Calculated properties

- orthorhombic Cd1 Ga4 Sb4 Se1 (Imm2): HSE06 with spin-orbit coupling direct–fundamental bandgap difference ΔE_g in HSE06 with SOC 0.00 eV